HSE06 with spin-orbit coupling gives NaBi$_{3}$O$_{4}$Cl$_{2}$ [Amm2] an E$_{g}$,dir − E$_{g}$ (HSE06+SOC) of 0.44 eV and a spin–orbit lowering of the HSE06 gap E$_{g}$ of 0.43 eV.